First-principles data

NaB4N4H [P21/c] was studied in DFT (r2SCAN), where its cell volume equals 428.4 Å³ and its number of atoms in the cell equals 40.
NiCuSb2 [P-3m1] was studied in DFT (r2SCAN), where its cell volume (Z = 1) equals 73.04 Å³.